Simulation summary

When a (110) slab of Sr2Ca (I4/mmm) (5.8 Å film) is calculated with AM05, the density of states N(E) averaged over approximately EF ± 0.2 eV is 1.313 states/eV per atom.

When BeZnB (F-43m) is calculated with r2SCAN, the density of states N(E) averaged over approximately EF ± 0.2 eV is 0.256 states/eV per atom, the ⟨vF⟩ is 10.40 10⁵ m/s, the intraband plasma frequency ωp (isotropic average) is 8.740 eV and the ρ × λ (directional average) is 6.977 10⁻¹⁶ Ω m².

We ran WC on Ba2IrO4 (I4/mmm) (+3.6% shear strain between [100] and [001]) and found that its density of states N(E) averaged over approximately EF ± 0.2 eV is 0.537 states/eV per atom.

When WCu2Ni (P4/mmm) (on the lattice of WRu2Ni) is calculated with SOGGA, the density of states N(E) averaged over approximately EF ± 0.2 eV is 1.297 states/eV per atom, the ⟨vF⟩ is 2.072 10⁵ m/s, the degree of spin polarisation around EF is -23.39 % and the largest local magnetic moment (spin contribution) is 0.850 μ_B.

When Y4Co2InGa3 (Cm) (-1.5% uniaxial strain along [010]) is calculated with TM, the density of states N(E) averaged over approximately EF ± 0.2 eV is 0.809 states/eV per atom.

We ran HSE06 on Zr2AgSi (P4/mmm) and found that its density of states N(E) averaged over approximately EF ± 0.2 eV is 0.616 states/eV per atom, its ⟨vF⟩ is 4.419 10⁵ m/s, its C11 is 166.2 GPa, its C12 is 92.97 GPa, its C13 is 82.87 GPa and its C33 is 183.0 GPa.

When Ba2In5Al3 (P-4m2) (at 2 GPa) is calculated with LDA, the density of states N(E) averaged over approximately EF ± 0.2 eV is 0.274 states/eV per atom.

We ran vdW-DF-cx on Mg2ScAs2 (P-3m1) and found that its density of states N(E) averaged over approximately EF ± 0.2 eV is 0.446 states/eV per atom.

We ran r2SCAN+SOC on CaLi2 (Fd-3m) and found that its density of states N(E) averaged over approximately EF ± 0.2 eV is 0.706 states/eV per atom.

We ran PBEsol on RuIr3 (I4/mmm) and found that its density of states N(E) averaged over approximately EF ± 0.2 eV is 0.917 states/eV per atom, its ⟨vF⟩ is 6.633 10⁵ m/s, its intraband plasma frequency ωp (isotropic average) is 10.05 eV, its basal-plane Drude plasma energy ħω_p is 10.10 eV, its ħω_p,c is 9.929 eV and its ρ × λ (directional average) is 3.930 10⁻¹⁶ Ω m².

We ran rev-vdW-DF2 on Sr2FeCuO6 (R-3) (on the lattice of Sr2FeAuO6) and found that its density of states N(E) averaged over approximately EF ± 0.2 eV is 0.613 states/eV per atom, its degree of spin polarisation around EF is -40.98 % and its largest local magnetic moment (spin contribution) is 2.409 μ_B.

We ran HSE06 on GdCuMnGe2 (I-4m2) and found that its density of states N(E) averaged over approximately EF ± 0.2 eV is 0.298 states/eV per atom, its degree of spin polarisation around EF is -47.30 % and its largest local magnetic moment (spin contribution) is 7.150 μ_B.

When a (10-10) slab of HfZr2 (P6/mmm) (17.1 Å film) is calculated with r2SCAN+D3(BJ)-ATM, the density of states N(E) averaged over approximately EF ± 0.2 eV is 0.884 states/eV per atom.

When AlHf4N4 (I4/m) (on the lattice of ScHf4N4) is calculated with HISS, the density of states N(E) averaged over approximately EF ± 0.2 eV is 0.226 states/eV per atom.

When V5Mo2 (I4/mmm) (on the lattice of Ta5Mo2) is calculated with HSE06, the density of states N(E) averaged over approximately EF ± 0.2 eV is 1.351 states/eV per atom.

When TaW3C2N2 (P3m1) is calculated with MS0, the density of states N(E) averaged over approximately EF ± 0.2 eV is 0.305 states/eV per atom.